First-principles data

| formula | symmetry | theory | result |
|---|---|---|---|
| In3Al2As2Sb3 | Imm2 | PET-OMat-S (machine-learned potential) | unit cell volume 621.2 Å³; number of formula units Z 2 |
| HgZnB4C16N16 | P-3m1 | HSE06+D3 | cell volume (38 atoms) 604.2 Å³ |
| Ni2Pd4Cu3In3 | P3m1 | r2SCAN meta-GGA | unit-cell volume 176.4 Å³; number of atoms in the cell 12 |
| ordered In0.625Ga0.375As | C2/m | r2SCAN meta-GGA | cell volume (32 atoms) 685.4 Å³ |
| Cu2SO3 | P2_1/c | SevenNet-0 (machine-learned potential) | cell volume 286.5 Å³; number of formula units Z 4 |
| DyCeFe2Si2 | P4mm | PET-OMat-S (machine-learned potential) | cell volume V (Z = 1) 107.0 Å³ |
| LaCdB5O10 | P21/c | r2SCAN meta-GGA | cell volume 669.1 Å³; number of atoms in the cell 68 |
| ZrAlNb2C3 | Cm | PET-OMAD-S (machine-learned potential) | cell volume V (14 atoms) 177.2 Å³ |
| α-Ga2O3 | R-3c | DFT-LDA | unit cell volume (hexagonal axes, Z = 6) 286.8 Å³; volume per atom 9.559 Å³ |
| TiReS3Se | P3m1 | r2SCAN+rVV10 | unit cell volume 114.3 Å³; number of formula units Z 1 |
| Sb2TeBr | R-3m | r2SCAN+rVV10 | unit cell volume (hexagonal axes, 24 atoms) 810.5 Å³; volume per atom 33.77 Å³ |
| Li10SiP2S12 | P1 | HSE06 hybrid DFT | unit-cell volume (Z = 2) 977.0 Å³ |
| PtAu2Cu4 | I4/mmm | rMS-RPBEl | unit cell volume (Z = 2) 210.3 Å³ |
| SnPb2CGe2 | I-4m2 | GAM | unit-cell volume 350.9 Å³; number of formula units Z 2 |
| LiLaMo2O8 | C2 | r2SCAN meta-GGA | unit cell volume 326.9 Å³; number of formula units Z 2; volume per atom 13.62 Å³ |
| ErBi2O4I | P4/mmm | r2SCAN+rVV10 | conventional cell volume 144.2 Å³; number of atoms in the cell 8; volume per atom 18.02 Å³ |